{"formula": "ordered Hf0.75Ti0.25C", "sg": "Pmmm, orthorhombic", "xc": "r²SCAN", "frequency of the lowest Γ-point optical mode (negative values denote imaginary frequencies) [cm-1]": 137.5, "isotropically averaged linear thermal expansion coefficient (TEC) at 300 K [10⁻⁶/K]": 5.813, "thermodynamic Grüneisen parameter γth at 300 K": 1.697, "Cp at 300 K [J/(mol K)]": 37.54, "S(298.15 K) [J/(mol K)]": 36.54}
{"formula": "Al2RhTi", "sg": "P4/mmm, tetragonal", "xc": "PBEsol", "frequency of the lowest Γ-point optical mode (negative values denote imaginary frequencies) [cm-1]": 169.5, "isotropically averaged linear thermal expansion coefficient (TEC) at 300 K [10⁻⁶/K]": 9.386, "thermodynamic Grüneisen parameter γth at 300 K": 1.620, "Cp at 300 K [J/(mol K)]": 92.04, "S(298.15 K) [J/(mol K)]": 100.76}